Calculated properties

FeMnO6Y2 (P2_1/c, #14), temperature: 300; Boltzmann equation in r²SCAN; mean relative phonon linewidth at room temperature (r2SCAN) 2.5 %; proportion of the phonon thermal conductivity due to interband tunnelling at room temperature in r2SCAN 11.95 %